{"formula": "NaCuZr2F11", "sg": "P-1", "case": "(001) surface, ending in half a plane of Na over F", "xc": "DFT-r2SCAN", "outer atoms move out from slab middle (Na) [Å]": -0.31}
{"formula": "chalcopyrite Ga0.5Al0.5N(101) surface", "case": "outermost layer a half layer of N, subsurface Ga", "xc": "DFT-r2SCAN", "outer atoms move out from slab middle (N) [Å]": -0.02}
{"formula": "double perovskite Ba2NiMoO6(110) surface", "sg": "Fm-3m, #225", "case": "outermost layer 2 O, subsurface Ba2NiMoO2", "xc": "r2SCAN+U", "outer atoms move out from slab middle (O) [Å]": -0.08}
{"formula": "triclinic Li2CuW2O8(101) surface", "sg": "P-1, #2", "case": "outermost layer Li, subsurface O and O", "xc": "DFT-r2SCAN", "outer atoms move out from slab middle (Li) [Å]": -0.52}